Calculated properties

We ran r²SCAN on Na2Fe2Ge2N (C2/m) and found that its total magnetic moment is 0.00 μB per formula unit.

We ran r²SCAN on L10 NiFe (P4/mmm) and found that its total magnetic moment is 3.46 μB/formula unit.

When beta-RbCrCl3 (C2/m) is calculated with GGA-PBEsol (remark: other calculations of this phase find no net moment), the net moment is 4.0 μB/formula unit.

When UNS (P4/nmm) is calculated with r2SCAN+rVV10, the net magnetic moment is 1.00 μB per formula unit.

We ran r²SCAN on Li$_{6}$AgF$_{12}$ (R-3) and found that its total magnetic moment is 1.00 μB per formula unit.

When TiMnTe4 (C2/m) is calculated with r2SCAN+rVV10, the net moment is 3.38 μB/formula unit.

When Fe$_{2}$PtPd (Pmmm) is calculated with GGA-PBEsol (remark: another spin order may be lower), the total spin moment is 6.46 μB per formula unit.

When antiperovskite Sc3InN (Pm-3m) is calculated with r²SCAN, the total magnetic moment is 0.00 μB per formula unit.

When TiCo$_{3}$B$_{2}$ (R-3m) is calculated with r²SCAN, the magnetic moment per formula unit is 0.00 μB.

We ran r²SCAN on Sr$_{2}$MnSnO$_{6}$ (P-3m1) (remark: another spin order may be lower) and found that its magnetic moment per formula unit is 3.0 μB.

When Fe$_{4}$CoTl$_{5}$ (P4/mmm) is calculated with LDA (remark: another spin order may be lower), the total magnetic moment is 8.73 μB per formula unit.

We ran r2SCAN+rVV10 on Al$_{3}$SnGeSb$_{3}$ (R3m) and found that its magnetic moment per formula unit is 0.00 μB.

We ran r2SCAN+D4 on CuSbS$_{3}$ (R-3) and found that its total magnetic moment is 0.00 μB per formula unit.

When HgCd (R-3m) is calculated with r²SCAN, the net magnetic moment is 0.00 μB per formula unit.

When Ag3Fe2TaO6 (C2/m) is calculated with PBE+U, the net magnetic moment is 0.00 μB per formula unit.

When PbCuTiH$_{6}$ (F-43m) is calculated with AM05 (remark: another spin order may be lower), the magnetic moment is 0.58 μB/formula unit.

We ran GGA-PBEsol on NaCu$_{3}$S$_{3}$ (P-6m2) and found that its total magnetic moment per formula unit is 0.00 μB.

We ran GGA-PBE on Li$_{6}$CoPb$_{2}$ (P-62m) (remark: another spin order may be lower) and found that its magnetic moment per formula unit is 0.92 μB.

When Sr$_{2}$RuNbO$_{6}$ (P4/mmm) is calculated with GGA-PBEsol, the magnetic moment is 1.15 μB/formula unit.

When ilmenite-type TiSnO$_{3}$ (R-3) is calculated with optB86b-vdW, the magnetic moment is 0.00 μB per formula unit.

When monoclinic Li3Mn2US6 (C2/m, monoclinic) is calculated with r²SCAN, the total magnetic moment is 0.00 μB per formula unit.

We ran r2SCAN+rVV10 on defect chalcopyrite HgAl$_{2}$Te$_{4}$ and found that its magnetic moment per formula unit is 0.00 μB.

We ran r²SCAN on Rb$_{3}$CuMnO$_{4}$ (Cmcm) (remark: another spin order may be lower) and found that its net magnetic moment is 5.00 μB per formula unit.

We ran r²SCAN on FeRuO$_{4}$ (P2$_{1}$2$_{1}$2) and found that its total magnetic moment is 0.00 μB/formula unit.